DFT results

- Bi2AgTe4 [P3m1, no. 156]: r2SCAN+rVV10 magnetic moment 0.00 μB per formula unit
- In3AgFe2 [P4/mmm, no. 123]: DFT (LDA) (remark: another spin order may be lower) net magnetic moment 3.9 μB/formula unit
- Cd17Tl2 [R-3m]: DFT-r2SCAN magnetic moment 0.00 μB per formula unit
- ScTaIr4Si2 [Amm2]: DFT-r2SCAN total spin moment 0.00 μB per formula unit
- Sn3VTi4 [I4/mmm, no. 139]: DFT-r2SCAN total magnetic moment per formula unit 0.14 μB
- alpha-copper nitrate: DFT-r2SCAN total magnetic moment 0.00 μB/formula unit
- Cu5Ni6Ir [Immm, no. 71]: DFT-PBEsol (remark: another spin order may be lower) total magnetic moment 1.43 μB per formula unit
- VNbN2 [P-6m2, no. 187]: DFT-r2SCAN net moment 0.00 μB/formula unit